DFT results

At the DFT-r2SCAN level, La2Rh4ZnGa3 in P-4m2, #115 shows an imaginary part of the interband dielectric function at 0.5 eV of 56, an imaginary part of the interband dielectric function at 0.75 eV of 45, an imaginary part of the interband dielectric function at 1 eV of 43, an imaginary part of the interband dielectric function at 1.25 eV of 33, an imaginary part of the interband dielectric function at 1.5 eV of 28 and an imaginary part of the interband dielectric function at 2 eV of 21. At the DFT-r2SCAN level, Mg2PtGe in P63/mmc, #194 shows an imaginary part of the interband dielectric function at 0.5 eV of 10, an imaginary part of the interband dielectric function at 0.75 eV of 12, an imaginary part of the interband dielectric function at 1 eV of 25, an imaginary part of the interband dielectric function at 1.25 eV of 18, an imaginary part of the interband dielectric function at 1.5 eV of 19 and an imaginary part of the interband dielectric function at 2 eV of 21. At the DFT-r2SCAN level, ScRu2IrC in P4/mmm, #123 shows an imaginary part of the interband dielectric function at 0.5 eV of 18, an imaginary part of the interband dielectric function at 0.75 eV of 19, an imaginary part of the interband dielectric function at 1 eV of 16, an imaginary part of the interband dielectric function at 1.25 eV of 11, an imaginary part of the interband dielectric function at 1.5 eV of 12 and an imaginary part of the interband dielectric function at 2 eV of 18. According to r²SCAN+rVV10, BaCu in P63/mmc, #194 has an imaginary part of the interband dielectric function at 3 eV of 5.9 and an imaginary part of the interband dielectric function at 5 eV of 1.9. According to DFT-r2SCAN, Ca2Mg in Cmcm has an imaginary part of the interband dielectric function at 0.5 eV of 65, an imaginary part of the interband dielectric function at 0.75 eV of 37, an imaginary part of the interband dielectric function at 1 eV of 21, an imaginary part of the interband dielectric function at 1.25 eV of 12, an imaginary part of the interband dielectric function at 1.5 eV of 8.4 and an imaginary part of the interband dielectric function at 2 eV of 7.8. According to DFT-r2SCAN, BaCa2LaIr in P4/mmm, #123 has an imaginary part of the interband dielectric function at 0.5 eV of 38, an imaginary part of the interband dielectric function at 0.75 eV of 28, an imaginary part of the interband dielectric function at 1 eV of 21, an imaginary part of the interband dielectric function at 1.25 eV of 19, an imaginary part of the interband dielectric function at 1.5 eV of 14 and an imaginary part of the interband dielectric function at 2 eV of 14. At the DFT-r2SCAN level, LaMg6Cu2 in P4/mmm, #123 shows an imaginary part of the interband dielectric function at 3 eV of 5.3 and an imaginary part of the interband dielectric function at 5 eV of 2.3. According to DFT-r2SCAN, Y2ScAlO in P4/mmm, #123 has an imaginary part of the interband dielectric function at 0.5 eV of 1.1, an imaginary part of the interband dielectric function at 0.75 eV of 4.8, an imaginary part of the interband dielectric function at 1 eV of 17, an imaginary part of the interband dielectric function at 1.25 eV of 22, an imaginary part of the interband dielectric function at 1.5 eV of 25 and an imaginary part of the interband dielectric function at 2 eV of 27.